Computed values

TlIrP$_{2}$S$_{7}$ (C2, no. 5) was studied in r2SCAN, where its electron effective mass at 4° from the a axis equals 1.1 m₀, its conduction-band effective mass along b equals 1.4 m₀ and its conduction-band effective mass at 4° from the normal to the (001) plane equals 2.2 m₀.